At the r²SCAN+U level, CaCoNpO6 (space group P-31c, trigonal) shows a volume of the conventional unit cell of 231.5 Å³ and a number of formula units Z of 2.

At the r2SCAN meta-GGA level, HfK2SeSnTe3 (space group Pm, monoclinic) shows a volume of the conventional unit cell (Z = 1) of 263.9 Å³ and a volume per atom of 32.99 Å³.

At the SevenNet-l3i5 (machine-learned potential) level, ordered In0.2Al0.8Sb0.4P0.6 (space group Cm, monoclinic) shows a volume of the conventional unit cell of 507.9 Å³, a number of atoms in the cell of 20 and a volume per atom of 25.40 Å³.

According to r²SCAN+rVV10, Mg4NaP3 (space group R-3m, rhombohedral) has a volume of the conventional unit cell (hexagonal axes) of 508.6 Å³, a number of formula units Z of 3 and a volume per atom of 21.19 Å³.